Simulation summary

formula & symmetry & method & result \\
\hline
Rb3TlSi2F12 & P-4m2 & DFT-PBE & cell volume V 323.8 Å³; number of formula units Z 1; volume per atom 17.99 Å³ \\
half-Heusler TiPtGe & F-43m & GAM & cell volume V (Z = 4) 217.1 Å³; volume per atom 18.09 Å³ \\
Co4B3 & C2/c & PET-OMat-S (machine-learned potential) & cell volume V 231.6 Å³; number of atoms in the cell 28; volume per atom 8.270 Å³ \\
V3RuP4 & Cmce & DFT (r2SCAN) & cell volume V 427.8 Å³; number of formula units Z 4 \\
AgTi5 & P-6m2 & r2SCAN+SOC & cell volume V 103.6 Å³; number of formula units Z 1 \\
Li2SrSb2 & P4/nmm & r2SCAN+rVV10 & cell volume V (Z = 2) 246.2 Å³; volume per atom 24.62 Å³ \\
KBi(SO4)2 & R32 & DFT (r2SCAN) & cell volume V (hexagonal axes, 36 atoms) 522.4 Å³ \\
BaSrTi2O6 & I4mm & DFT-PBEsol & cell volume V (20 atoms) 249.3 Å³; volume per atom 12.46 Å³ \\
Y2S2Te & Immm & DFT (r2SCAN) & cell volume V 302.7 Å³; number of atoms in the cell 10 \\
La5LuGe2 & Amm2 & DFT (r2SCAN) & cell volume V 519.5 Å³; number of atoms in the cell 16 \\
C9H14F6N2O4 & P21 & SevenNet-0+D3(BJ) (machine-learned potential) & cell volume V (70 atoms) 636.7 Å³ \\
MnRh4Ga5 & P4/mmm & DFT (r2SCAN) & cell volume V (Z = 1) 136.5 Å³ \\
In3Al2PAs4 & Imm2 & DFT (r2SCAN) & cell volume V 510.2 Å³; number of formula units Z 2 \\
Sr3Pd3In8 & Immm & DFT (r2SCAN) & cell volume V 705.0 Å³; number of atoms in the cell 28 \\
Ir2Co3Ag & P3m1 & DFT-PBEsol & cell volume V (6 atoms) 77.61 Å³ \\
CaBr2 & Pnma & DFT-PBEsol & cell volume V (Z = 4) 394.3 Å³; volume per atom 32.85 Å³ \\
Nb & Im-3m & DFT-PBE & cell volume V (2 atoms) 36.24 Å³ \\
anatase TiO2 & I41/amd & RPBE & cell volume V (12 atoms) 143.9 Å³ \\
MgZr2Ru5Si2 & P4/mbm & DFT (r2SCAN) & cell volume V 306.0 Å³; number of atoms in the cell 20 \\
WSnO4 & Cmmm & DFT-PBEsol & cell volume V (Z = 2) 143.8 Å³ \\
CuHgTeI & Pmma & HSE06+D3 & cell volume V (16 atoms) 481.9 Å³; volume per atom 30.12 Å³ \\
MgHfWO6 & P42nm & DFT (r2SCAN) & cell volume V (18 atoms) 207.4 Å³; volume per atom 11.52 Å³ \\
PbRuP2 & R3m & DFT-PBEsol & cell volume V (hexagonal axes) 263.8 Å³; number of atoms in the cell 12 \\
Sn2P3O10 & Cm & DFT-PBEsol & cell volume V (Z = 2) 383.4 Å³ \\
Hf3Re2Au & P4/mmm & DFT (r2SCAN) & cell volume V (Z = 1) 108.7 Å³ \\
Sr2AuSi3 & Fmmm & DFT (r2SCAN) & cell volume V 1131 Å³; number of atoms in the cell 48 \\
HoAu2 & I4/mmm & hybrid DFT (HSE06) & cell volume V (Z = 2) 123.2 Å³; volume per atom 20.53 Å³ \\
CsScGeCl6 & F-43m & r2SCAN+rVV10 & cell volume V (Z = 4) 1076 Å³ \\
V3NiSb5 & P21 & r2SCAN+rVV10 & cell volume V 374.6 Å³; number of formula units Z 2 \\
CaGeS2O8 & R-3m & DFT (LDA) & cell volume V (hexagonal axes, Z = 3) 403.3 Å³ \\
beta-GaAlO3 & - & DFT-PBEsol & cell volume V (20 atoms) 198.2 Å³ \\
ordered LiAlSi0.5Ge1.5O6 & P1 & rigid-ion Morse (force field) & cell volume V 212.4 Å³; number of atoms in the cell 20 \\